First-principles data

Within r2SCAN, SrNi2Ga5 intermetallic in Immm is found to have an elastic stiffness C11 of 156 GPa, an elastic stiffness C12 of 58.2 GPa, an elastic stiffness C13 of 25.9 GPa, an elastic stiffness C22 of 162 GPa, an elastic stiffness C23 of 54.5 GPa and an elastic stiffness C33 of 133 GPa.
K3Sr(CO3)(PO4) in P21/m was studied in r2SCAN, where its hole band mass in a direction inclined at 12° to [100] equals 11 m_e, its hole effective mass along the b axis equals 33 m_e and its hole effective mass at 12° from the c* axis equals 34 m_e.